compound, symmetry, system, theory, result
GdO2 (110) surface, No. 12, "outermost layer O, subsurface Gd", r²SCAN, outward displacement of the outermost O atoms relative to the slab centre -0.41 angstrom
SnAu2Gd2 (201) surface, No. 127, "outermost layer Au, subsurface Gd", r²SCAN, outward displacement of the outermost Au atoms relative to the slab centre -0.19 angstrom
LaNiGa2, Cmmm, "(001) surface, ending in half a plane of La2Ga over Ni2Ga3", r²SCAN, outward displacement of the outermost La atoms relative to the slab centre -0.15 angstrom; outward displacement of the outermost Ga atoms relative to the slab centre 0.04 angstrom
Ga2Lu (103) surface, No. 74, "outermost layer Lu, subsurface 2 Ga", r²SCAN, outward displacement of the outermost Lu atoms relative to the slab centre -0.32 angstrom
V2O5 (001) surface, No. 12, "outermost layer O, subsurface V", r²SCAN, outward displacement of the outermost O atoms relative to the slab centre -0.02 angstrom
Cu2ZnSnS4, Pmn21, "(010) surface, ending in 2 S over 2 Cu", r²SCAN, outward displacement of the outermost S atoms relative to the slab centre 0.06 angstrom
AlAu4Mg (001) surface, No. 12, "outermost layer a half layer of Al, subsurface Au", r²SCAN, outward displacement of the outermost Al atoms relative to the slab centre -0.54 angstrom
Al4Au3AgY2 (112) surface, No. 115, "outermost layer AuAl, subsurface Y2AgAuAl2", r²SCAN, outward displacement of the outermost Al atoms relative to the slab centre 0.01 angstrom; outward displacement of the outermost Au atoms relative to the slab centre -0.33 angstrom
AlTa4C3 MAX phase (10-10) surface, -, "outermost layer Al (out of Ta4Al), subsurface 4 Ta (out of Ta4Al) and 6 C", r²SCAN, outward displacement of the outermost Al atoms relative to the slab centre -0.11 angstrom
Ba3Sc2O5F2, I4/mmm, "(100) surface, ending in Ba3Sc2O5F2 over Ba3Sc2O5F2", r²SCAN, outward displacement of the outermost Sc atoms relative to the slab centre -0.11 angstrom; outward displacement of the outermost F atoms relative to the slab centre -0.51 angstrom
Ga2Co3Ge2 (011) surface, No. 71, "outermost layer Ga, subsurface Co", r²SCAN, outward displacement of the outermost Ga atoms relative to the slab centre -0.01 angstrom
Sb2S6O21 (001) surface, No. 2, "outermost layer O, subsurface O and S", r2SCAN+rVV10, outward displacement of the outermost O atoms relative to the slab centre 0.05 angstrom
tetragonal FeZr2 (101) surface, -, "outermost layer Zr, subsurface Fe", r²SCAN, outward displacement of the outermost Zr atoms relative to the slab centre -0.10 angstrom
Na3AlF6, Immm, "(001) surface, ending in NaF over NaAlF4", r²SCAN, outward displacement of the outermost Na atoms relative to the slab centre -0.43 angstrom; outward displacement of the outermost F atoms relative to the slab centre -0.03 angstrom
NiCu, P63/mmc, "(10-10) surface, ending in Ni over 2 Cu", r²SCAN, outward displacement of the outermost Ni atoms relative to the slab centre -0.20 angstrom